triclinic CuF6Sn (#2)
functional: HSE06
computed band gap: 4.60 eV

La2PuS3 (P-3m1)
functional: HSE06
computed band gap: 0.00 eV

orthorhombic Al2GaRu3 (#65)
functional: r2SCAN+SOC
computed band gap: 0.00 eV

monoclinic N2O2S2Se (#15)
functional: HSE06
computed band gap: 2.32 eV

monoclinic HfS4Se2Sn2 (#8), (001) biaxial strain, ε∥ = +2.4%, ε⊥ = 0
functional: HSE06+D3(BJ)
computed band gap: 1.08 eV

Ca5Bi3O (I4/mcm)
functional: HSE06 with spin-orbit coupling
computed band gap: 0.00 eV

triclinic C18H15Cl2NO3 (#2)
functional: HSE06
computed band gap: 3.27 eV

cubic N2Si (#205)
functional: HSE06
computed band gap: 6.73 eV

tetragonal Mn2NbNi4Ta (#123), m/n superlattice, m = 1, n = 1
functional: r²SCAN
computed band gap: 0.00 eV

monoclinic C14H16ClNO2 (#4)
functional: HSE06
computed band gap: 5.32 eV

Ti2Au4Ni2B (I4/mmm)
functional: HISS
computed band gap: 0.00 eV

Ca4As2O9 (P-3c1)
functional: HSE06
computed band gap: 5.19 eV

monoclinic N6Zn (#5), (001) biaxial strain, ε∥ = -3%, ε⊥ = 0
functional: HSE06
computed band gap: 4.96 eV

Mg3Ga6Al4Sn3P16 (P-43n)
functional: HSE06
computed band gap: 2.34 eV

monoclinic C6FI2N3O6 (#5), +2% [001] uniaxial strain
functional: HSE06+D3
computed band gap: 3.18 eV

Tl3Tm2ScS6 (C2/m)
functional: HSE06
remark: 4f levels left out
computed band gap: 1.68 eV